Simulation summary

r2SCAN gives Cr2Nb4C3P3 in #15 a plasma energy ħω_p of 2.52 eV, a Fermi velocity vF (rms) of 2.79 ×10⁵ m/s, a ρ·λ of 25.9 ×10⁻¹⁶ Ω m², a lowest Drude plasma frequency of 2.40 eV, a max. plasma freq. of 2.63 eV and a ρλ along the most favorable axis of 24.7 ×10⁻¹⁶ Ω m².
r2SCAN+rVV10 predicts that tellurium in #12 has a crystal density of 6.62 g/cm3. Experiment gives Te (P3121) a density of 6.232 g/cm³ (298 K).
PBEsol predicts that intermetallic CeLi2In in #225 has a lattice constant a of 6.901 Å, a crystal density of 5.434 g/cm3 and a ⟨dNN⟩ of 2.988 Å.
r2SCAN gives TaNiGa in F-43m an E_above_hull of 0.0 meV atom⁻¹, an E_coh of 5.55 eV/atom, a crystal density of 11.1 g/cm3 and a DFT+SOC formation energy of -0.395 eV/atom.
r2SCAN predicts that the terbium osmium silicide Tb2Os3Si5 in #128 has a plasma energy ħω_p of 1.68 eV, a Fermi velocity vF (rms) of 2.75 ×10⁵ m/s, a ρ·λ of 51.3 ×10⁻¹⁶ Ω m², a lowest Drude plasma frequency of 1.47 eV, a max. plasma freq. of 2.03 eV and a ρλ along the most favorable axis of 37.1 ×10⁻¹⁶ Ω m².
r2SCAN gives BiCmO3 in #12 a m*_DOS (electrons) of 0.51 m0, a NC (300 K) of 9.1e+18 per cm³, an energy offset of the next same-spin conduction band of 1.08 eV, a hole effective mass of 11 m0, a hole DOS mass mdh of 15 m0 and a hole effective density of states (Nv) at 300 K of 1.4e+21 per cm³.
HSE06 with spin–orbit coupling gives n-type conduction in magnesium copper phosphide MgCuP in #62 a Seebeck coefficient α for a doping density of 1e+18/cm³ at 900 K of -89 uV/K, a Seebeck coefficient α for a doping density of 1e+19/cm³ at 900 K of -286 uV/K and a Seebeck coefficient α for a doping density of 1e+20/cm³ at 900 K of -165 uV/K.
r2SCAN predicts that barium hexafluoroiridate(IV) in #148 has a net spin moment of 0.12 μ_B/atom.
r2SCAN predicts that the magnesium ruthenium sulfide MgRuS2 in #164 has a net spin moment of 0.00 μ_B/atom.
r2SCAN gives intermetallic TaNb2Au in #65 an ε2^inter(0.5 eV) of 93, an ε2^inter(0.75 eV) of 60, an ε2^inter(1 eV) of 49, an ε2^inter(1.25 eV) of 42, an ε2^inter(1.5 eV) of 36 and an ε2^inter(2 eV) of 21.
HSE06 predicts that a (001) slab of niobium germanide NbGe in #198 (10.2-Å-thick slab) has a N(E) within ~0.2 eV of EF of 0.322 states/eV per atom.
r2SCAN gives Ru2B3 in P63/mmc a ratio of absorption cross-section to particle volume for a small sphere suspended in water at wavelengths of 400 to 700 nm of 9.1 μm²/μm³ and a ratio of absorption cross-section to particle volume for a small sphere suspended in water at wavelengths of 700 to 1350 nm of 7.2 μm²/μm³.
r2SCAN predicts that intermetallic Y2Zn2Al in #65 has a real part of the dielectric function at 633 nm of -2.4 and an imaginary part of the dielectric function at 633 nm of 13.
r2SCAN+rVV10 gives the sodium zirconium tin selenide Na2ZrSnSe4 in #10 a V/N of 24.5 Å^3/atom.
r2SCAN predicts that the copper iridium fluoride CuIrF6 in #2 (300 K) has an intragranular κ_lat along the a axis (grain size 100 nm) of 4.5 W/(m K), a b-axis lattice thermal conductivity of a single 100 nm grain of 2.6 W/(m K) and a κL along c in a single 100 nm grain of 5.5 W/(m K).
HSE06 gives a (111) slab of antiferroelectric sodium cyanide in #59 (top layer C, then Na, from the bulk band edges) an E_vac − E_VBM of 7.85 eV.
r2SCAN gives Pb7Br2F12 in P-6 a Bader volume averaged over Pb sites of 20.5 Å3, a Bader volume averaged over Br sites of 31.6 Å3 and a Bader volume averaged over F sites of 13.8 Å3.
r2SCAN+rVV10 gives PdNb2Se4S2 in #12 a Fermi-level DOS projected onto Pd 4d orbitals (per eV per Pd atom) of 0.072, a Fermi-level DOS projected onto Nb 4d orbitals (per eV per Nb atom) of 0.44, a Fermi-level DOS projected onto Se 4p orbitals (per eV per Se atom) of 0.070 and a Fermi-level DOS projected onto S 3p orbitals (per eV per S atom) of 0.059.
r2SCAN+rVV10 predicts that In2BiAsS6 in #4 has a net spin moment of 0.00 μ_B/atom.
rVV10 gives In4SeS3 in #8 (-0.5% biaxial strain parallel to (100)) (remark: without LO-TO splitting) a highest-frequency Γ mode without LO–TO splitting of 286 1/cm.
r2SCAN gives Ti8ON3 in #12 a ΔHf of -1.58 eV/atom.
r2SCAN+rVV10 predicts that zinc silicon arsenide (100) with a ruthenium aluminide (100) overlayer has a closest atomic contact across the interface of 2.28 Å and an interface dipole potential of -0.19 eV.
r2SCAN gives the cesium barium neptunium oxide Cs2BaNp2O7 in #139 a magnitude of the spin contribution to the neptunium magnetic moment in the presence of SOC of 1.57 Bohr magnetons.
r2SCAN+rVV10 predicts that the sodium praseodymium telluride NaPrTe2 in #227 has a cV(298 K) of 0.233 J g⁻¹ K⁻¹.